DFT results

Cd6ZnS7 (R3m)
functional: PET-OMat-S (machine-learned potential)
volume of the unit cell (hexagonal axes, 42 atoms): 1062 Å³

CrFe2Ru (I-4m2, no. 119)
functional: PET-OMat-S (machine-learned potential)
volume of the unit cell: 94.94 Å³
number of atoms in the cell: 8
volume per atom: 11.87 Å³

CuClF10 (P21/c)
functional: r2SCAN+rVV10
volume of the unit cell: 304.1 Å³
number of atoms in the cell: 24

ThSi2 (Fm-3m)
functional: r2SCAN+SOC
volume of the unit cell (Z = 4): 315.7 Å³
volume per atom: 26.30 Å³

ZrFe6Co4Zn (P-4m2, no. 115)
functional: PBE
volume of the unit cell (Z = 1): 147.2 Å³
volume per atom: 12.27 Å³

Sn6PdSe2 (P-62m, no. 189)
functional: PBEsol
volume of the unit cell (Z = 1): 220.3 Å³
volume per atom: 24.48 Å³

cryolite-type Na3ScCl6
functional: PBE
volume of the unit cell: 492.4 Å³
number of atoms in the cell: 20

K2CuIn3Se6 (C2/c, no. 15)
functional: r2SCAN+rVV10
volume of the unit cell (Z = 8): 2766 Å³

Na2CdBr4 (Cmmm, no. 65)
functional: PBEsol
volume of the unit cell: 405.4 Å³
number of atoms in the cell: 14
volume per atom: 28.96 Å³

PbTaNO2 (P4mm, no. 99)
functional: r2SCAN
volume of the unit cell: 69.19 Å³
number of formula units Z: 1

Pb4Bi2O (I4/mmm, no. 139)
functional: PBEsol
volume of the unit cell (14 atoms): 399.1 Å³
volume per atom: 28.51 Å³

Ba2Ca2Au4AsP3 (Cm, no. 8)
functional: HSE06
volume of the unit cell: 565.1 Å³
number of formula units Z: 2